Task: estimate the PBEsol+DMFT result for Ti6O (P-31m).
Answer: linear specific heat coefficient γ 13.531 mJ/(mol K²)

Q: What does DFT-r2SCAN give for cubic RuPdZnAl (F4̄3m)?
A: The energy above the convex hull is 75 meV per atom, the cohesive energy is 4.45 eV per atom, the total DOS at the Fermi energy is 0.32 per eV per atom, the γ_bare is 2.96 mJ/(mol K²) and the mass per unit volume is 9.21 g cm⁻³.